Simulation summary

crystal & symmetry & theory & percent change of axes for 1 percent of volume (a) & percent change of axes for 1 percent of volume (b) & percent change of axes for 1 percent of volume (c) \\
\hline
Y2MnCrO6 & P21/c & r2SCAN+U & 0.35 & 0.32 & 0.31 \\